Computed values

Within revPBE, PbZnSeTe (space group R3m) (remark: doubtful: it relaxed to a cell whose proportions differ from the given one's by over 8%) is found to have a volume of the conventional unit cell (hexagonal axes, 12 atoms) of 402.7 Å³.